DFT-r2SCAN predicts that AlSc6Zn2 (Immm) has a g(EF) of 0.89 per eV per atom.

DFT-r2SCAN predicts that Ca3Ge2Rh2 (Pbcm) has a g(EF) of 0.35 per eV per atom.

DFT-r2SCAN gives C36 Cr2Ti a g(EF) of 0.52 per eV per atom.

DFT-r2SCAN gives C2La2Se (C2/c) a g(EF) of 0.27 per eV per atom.